| compound | space group | system | method | remark | surface ionization potential [eV] |
|---|---|---|---|---|---|
| cubic Rb3YF6 | Ia-3 | (111) face | r2SCAN+rVV10 | - | 7.29 |
| orthorhombic Gd2IrO6 | P2_12_12_1 | (120) face, top layer half a layer of O, then half a layer of O, O, IrO, O, Gd2IrO7 and Gd, from the bulk band edges | DFT (r2SCAN) | - | 6.19 |
| Ba2ZnF6 | I4/mmm | (101) surface, ending in half a plane of F over Ba, from the bulk band edges | DFT (r2SCAN) | - | 7.08 |
| cubic double perovskite strontium magnesium tungstate | - | (100) face, top layer half a layer of Sr2O2, then MgWO4, from the bulk band edges | hybrid DFT (HSE06) | - | 4.81 |
| orthorhombic Ca2ScGaTe5 | Cmc2_1 | (010) face, top layer Te, then Te, from the bulk band edges | r2SCAN+rVV10 | - | 5.56 |
| monoclinic Rb3NaTiO4 | P2_1/c | (100) face, top layer Rb, then O, from the bulk band edges | hybrid DFT (HSE06) | - | 4.10 |
| monoclinic Cs2Pb2STe2 | C2/m | (010) face, 7.9 Å film | DFT (PBEsol) | - | 4.08 |
| tetragonal SmMg2H7 | P4_12_12 | (001) face, top layer half a layer of H, then Mg, H, SmH3, H, Mg, 2 H, Mg, H, SmH3, H, Mg, 2 H, Mg, H, SmH3, H, Mg and 2 H, from the bulk band edges | DFT (r2SCAN) | 4f levels left out | 6.56 |
| orthorhombic Sr2HfS4 | Pbam | (100) face, 10.9 Å film | DFT (r2SCAN) | - | 5.30 |
| cubic barium iron tantalate (Ba2FeTaO6) | Fm-3m | (100) face, top layer FeTaO4, then Ba2O2, from the bulk band edges | r2SCAN+U | - | 6.76 |
| BaYCuSe3 | Cmcm | (010) surface, ending in Ba over 2 Se, from the bulk band edges | hybrid DFT (HSE06) | - | 2.91 |
| orthorhombic cesium germanium iodide (CsGeI3) | P2_12_12_1 | (011) face | DFT (r2SCAN) | - | 5.67 |
| orthorhombic BaAl4O7 | Pnma | (010) face, top layer BaO, then Al, from the bulk band edges | hybrid DFT (HSE06) | - | 6.81 |
| rhombohedral Sr3LaRhO6 | R-3c | (01-12) face, top layer half a layer of SrLa, then O, from the bulk band edges | hybrid DFT (HSE06) | The ionisation energy lies outside the usual range, so it may be wrong | 2.27 |
| wolframite-type gallium tantalate | P2/c | (010) face, 5.6 Å film | r2SCAN+rVV10 | doubtful: the cells may differ in a second way, such as a distortion that only some of them made, so their differences needn't come from the stated change | 7.80 |
| CuPt-ordered In0.5Ga0.5As | R3m | (11-20) face, top layer InGaAs2, then InGaAs2, from the bulk band edges | r2SCAN+rVV10 | - | 4.95 |
| rhombohedral VFe4AlSi2 | R-3m | (0001) face, top layer half a layer of Fe, then Al, from the bulk band edges | hybrid DFT (HSE06) | - | 4.62 |
| orthorhombic Na2MgCl4 | Pbam | (010) face, top layer Na, then Cl, from the bulk band edges | hybrid DFT (HSE06) | - | 8.30 |
| Na3Mn2SbO6 | C2/m | (10-1) surface, ending in O over Na3Mn2SbO4, from the bulk band edges | hybrid DFT (HSE06) | - | 4.59 |
| zinc-blende beryllium sulfide | - | (110) face | DFT (r2SCAN) | - | 6.74 |
| stannite copper cadmium germanium selenide | I-42m | (101) face, top layer half a layer of Cd, then Se, from the bulk band edges | hybrid DFT (HSE06) | - | 5.38 |
| monoclinic K2MoO3S | C2/m | (001) face, top layer S, then O, from the bulk band edges | DFT (r2SCAN) | - | 6.52 |
| La2CuS4 | P21/c | (001) surface, ending in S over La, from the bulk band edges | hybrid DFT (HSE06) | - | 4.53 |
| rhombohedral La4Tc3O12 | R-3 | (0001) face | DFT (r2SCAN) | - | 3.71 |
| rhombohedral ordered ZnTe0.5Se0.5 | R3m | (11-20) face | r2SCAN+rVV10 | - | 5.53 |
| rhombohedral zinc phosphorus triselenide (Zn2P2Se6) | R-3 | (0001) face, top layer 3 Se, then P, from the bulk band edges | r2SCAN+rVV10 | - | 5.82 |
| orthorhombic Cs2MnSnTe4 | Fddd | (010) face, top layer 2 Te, then Cs2MnSn, from the bulk band edges | hybrid DFT (HSE06) | - | 5.44 |
| perovskite calcium titanate | Pnma | (010) face, top layer O, then Ti, from the bulk band edges | hybrid DFT (HSE06) | - | 7.63 |
| monoclinic BaMg2Si2O7 | C2/c | (11-2) face, top layer Ba (out of BaO), then Ba, O (out of BaO) and 4 O, from the bulk band edges | hybrid DFT (HSE06) | - | 6.65 |
| monoclinic Ba3Si4P6 | P2_1/m | (011) face, top layer 2 Ba, then Si, from the bulk band edges | hybrid DFT (HSE06) | - | 3.76 |
| orthorhombic ytterbium(II) bromide (YbBr2) | Pnnm | (110) face, 9.3 Å film | r2SCAN+D4 | 4f levels left out | 7.61 |
| monoclinic ScGaO3 | C2/c | (001) face, top layer 3 O, then Ga, from the bulk band edges | hybrid DFT (HSE06) | - | 7.63 |